{"compound": "N-terminated diamond(001) with an Al overlayer", "method": "r2SCAN", "interfacial energy [J/m2]": 1.97}
{"compound": "Si(110) with a PtSi overlayer, with Ag segregated at the interface", "method": "r2SCAN", "interfacial energy [J/m2]": 0.80}